lithium borocarbide (LiBC) [P-6m2] by r2SCAN+rVV10 -> conventional cell volume (Z = 1) 22.86 Å³
Sc7AlN8 [I4/mmm] by DFT (r2SCAN) -> unit cell volume (32 atoms) 353.7 Å³
MgCd2Zn2O5 [Imm2] by PET-OMat-S (machine-learned potential) -> unit-cell volume 281.3 Å³, number of formula units Z 2
Nb2Ga3Pd3 [C222] by HSEsol -> volume of the conventional unit cell 242.7 Å³, number of atoms in the cell 16